First-principles data

With PET-OMAD-S (machine-learned potential), we obtain for InBNP in P3m1 a lowest optical phonon frequency at Γ (imaginary shown as negative) of 121.0 cm⁻¹.

With DFT-r2SCAN, we obtain for KInSbH in P3m1 a mass density of 4.09 g/cm^3, an energy relative to the most stable decomposition products of -15 meV per atom and a cohesive energy of 2.44 eV per atom.

Calculations on KNa7Be4I16 in Pm with r2SCAN+rVV10 yield an E_form of -1.12 eV per atom.

Calculations on L11 silver antimony telluride with r2SCAN+rVV10 yield a net magnetization of 0.00 μB/atom.